Nb10C7 (C2/m) by r2SCAN, quasi-harmonic to first order -> mean linear thermal expansion at 300 K by r2SCAN 4.8 10⁻⁶/K, mean linear thermal expansion from 300 to 1000 K by r2SCAN 5.73 10⁻⁶/K, mean Grüneisen parameter at 300 K by r2SCAN 1.36, thermal pressure coefficient at 300 K by r2SCAN 3.31 MPa/K
BaCa2(AsO4)2 (R-3) by r2SCAN, quasi-harmonic to first order -> mean linear thermal expansion at 300 K by r2SCAN 14.9 10⁻⁶/K, mean Grüneisen parameter at 300 K by r2SCAN 1.63, thermal pressure coefficient at 300 K by r2SCAN 3.79 MPa/K, thermal expansion along a at 300 K by r2SCAN 10.9 10⁻⁶/K, thermal expansion along b at 300 K by r2SCAN 10.9 10⁻⁶/K, thermal expansion along c at 300 K by r2SCAN 23.1 10⁻⁶/K
CrB-type YGe (Cmcm) by r2SCAN, quasi-harmonic to first order -> mean linear thermal expansion at 300 K by r2SCAN 11.8 10⁻⁶/K, mean Grüneisen parameter at 300 K by r2SCAN 1.66, thermal pressure coefficient at 300 K by r2SCAN 2.92 MPa/K, thermal expansion along a at 300 K by r2SCAN 3.2 10⁻⁶/K, thermal expansion along b at 300 K by r2SCAN 13.2 10⁻⁶/K, thermal expansion along c at 300 K by r2SCAN 18.9 10⁻⁶/K